DFT results

compound	method	remark	electron Schottky barrier [eV]	hole Schottky barrier [eV]
Si(001) contacted by Ta5As4	r2SCAN with HSE06 band edges	this method failed its lab check	0.59	0.53
monolayer ZrSe2 on Os(0001)	r2SCAN+rVV10 with HSE06 band edges	the sheet didn't stay whole; this method failed a lab check: a barrier's change between two contacts, against spectra	0.448	0.594
Ti3C2Cl2 contact to single-layer α-In2Se3 (octahedral In down)	r2SCAN+rVV10 with HSE06 band edges	this method failed a lab check: a barrier's change between two contacts, against spectra	-0.189	1.73
As(0001) contact to single-layer ZrSe3	r2SCAN+rVV10 with HSE06 band edges	this method failed a lab check: a barrier's change between two contacts, against spectra	0.414	0.81
ZrO2(111) [Fm-3m] contacted by La(0001) [P6_3/mmc]	r2SCAN+rVV10 with HSE06 band edges	this method failed a lab check: a barrier's change between two metals on one substrate	0.61	4.39
CdZnTe2(110) contacted by PtTe	r2SCAN with HSE06 band edges	this method failed its lab check	0.76	0.71
PtS2(0001) [P-3m1] contacted by SiTe2(0001) [P-3m1]	r2SCAN+rVV10 with HSE06 band edges	this method failed a lab check: a barrier's change between two metals on one substrate	0.383	0.817
ZnSnO3(11-20) [R3c] contacted by LuS(100) [Fm-3m]	r2SCAN+rVV10 with HSE06 band edges	this method failed a lab check: a barrier's change between two metals on one substrate	-0.277	3.42
Al2O3(01-12) [R-3c] contacted by Nb2Se(001) [C2/m]	r2SCAN+rVV10 with HSE06 band edges	this method failed a lab check: a barrier's change between two metals on one substrate	3.51	4.68
monolayer α-In2Se3 (octahedral In down) on Os(10-10)	r2SCAN+rVV10 with HSE06 band edges	the sheet didn't stay whole; this method failed a lab check: a barrier's change between two contacts, against spectra	0.115	1.422
CaF2(111) [Fm-3m] contacted by Sc2C(0001) [P-3m1]	r2SCAN+rVV10 with HSE06 band edges	this method failed a lab check: a barrier's change between two metals on one substrate	1.53	7.97
Pt3Pb on Ge(110)	r2SCAN with HSE06 band edges	this method failed its lab check	0.67	-0.02
CdS(000-1) contacted by Sr	r2SCAN with HSE06 band edges	this method failed a lab check: a barrier's change between two contacts on one III–V crystal; this method failed a lab check: a barrier's change between two nitrides or other such compounds on Si or Ge	-0.527	2.69
diamond(111) contacted by RhSn2	r2SCAN with HSE06 band edges	this method failed its lab check	4.06	1.24
InSe(0001) [P6_3/mmc] contacted by Na(110) [Im-3m]	r2SCAN+rVV10 with HSE06 band edges	this method failed a lab check: a barrier's change between two metals on one substrate	-0.40	1.52
diamond(110) contacted by Nb3Ir	r2SCAN with HSE06 band edges	this method failed its lab check	4.32	0.98